DFT results

Fr2HgF4 [I4/mmm] by r2SCAN => mean Bader basin volume V_Bader of Fr 39.9 Å^3, mean Bader basin volume V_Bader of Hg 17.5 Å^3, mean Bader basin volume V_Bader of F 16.0 Å^3
Ba3Mo2O9 [R-3c] by derived from AMSET without the carriers' screening of phonons (r2SCAN's bands fitted to HSE06's, with spin-orbit coupling), and from the phonons' Boltzmann equation (r2SCAN) => dimensionless figure of merit at 900 K, optimised over electron concentration, with the phonon thermal conductivity scaled from 300 K 0.070
Ni2FeSe6 [C2/m] by HSE06 => calculated VBM–CBM gap 0.00 eV
Mg2ZnTe3 [Cc] by AMSET without the carriers' screening of phonons (r2SCAN's bands fitted to HSE06's, with spin-orbit coupling) => electron mobility at 600 K (AMSET) 120 cm2/V·s, (S²σ)_max (n-type, T = 600 K, AMSET) 4.0 μW/(cm K²), AMSET-predicted Seebeck coefficient α at 600 K for 10¹⁹ cm⁻³ electron doping -172 μV K⁻¹, maximum n-type thermoelectric figure of merit at 600 K for an assumed κ_L 0.20, AMSET electron mobility along the second-best axis at 600 K 111 cm2/V·s, inverse electron lifetime due to polar phonons in the impurity-free crystal at 600 K 76.1 per ps
Th2S2SeH2 [R-3m], 2D sheet, 3 ML by rVV10 => cleavage energy 0.37 J/m^2
C6H3Ag2ClO4S [P2_1/c] by r2SCAN+rVV10 => energy above the convex hull 324 meV/atom, cohesive energy 4.79 eV per atom, theoretical density 3.43 g cm⁻³
CuMn2Al3 [P4/mmm] by PBEsol+SOC => total magnetic moment per atom 0.70 μB per atom
ZrPtGa [P-62c] by r2SCAN => a-axis plasma energy 1.1 eV, Drude plasma energy ħω_p in the c direction 2.9 eV
Na6ZnSn2 [C2/m] by r2SCAN => K_0 18 GPa
Ba4SiP4 [P4_2/nmc] by LAK => total magnetic moment per atom 0.00 μB per atom
ScHBr2 [R3m] by HSE06 => calculated lowest direct bandgap 3.71 eV, calculated energy gap including spin-orbit interaction 3.50 eV
ZrSnTe4 [Cmc21] by r2SCAN+rVV10 => average volume per atom 32.0 Å^3/atom
Y3Ir2PdSn3 [P-62m], (10-10) surface, ending in half a plane of YPdSn over Sn by r2SCAN => surface energy γ 1.32 J/m^2
Li4OF2 [R-3m] by HSE06 => calculated lowest direct bandgap 6.49 eV
R-3m Sr2NI(10-14) on P212121 Ag2SiO3(011) by r2SCAN+rVV10 with HSE06 band edges => E_v(film) - E_v(substrate) 1.04 eV, E_c(film) - E_c(substrate) 1.82 eV
TiPdSi [P-62m] by r2SCAN => K_0 177 GPa